{"formula": "Ga4GeSb2Te", "sg": "Fmm2", "case": "Fmm2 order", "xc": "MN15", "remark": "doubtful: it includes the strain energy of another functional's geometry", "energy relative to the I-42m order [meV/atom]": 11.01}